Calculations on Cu$_{2}$MoO$_{5}$ in C2/m, no. 12 with HSE06 yield a total magnetic moment of 0.00 μB per formula unit. Calculations on HfNb$_{3}$Al$_{2}$C$_{2}$ in P6$_{3}$/mmc, no. 194 with r²SCAN yield a total magnetic moment of 0.00 μB per formula unit.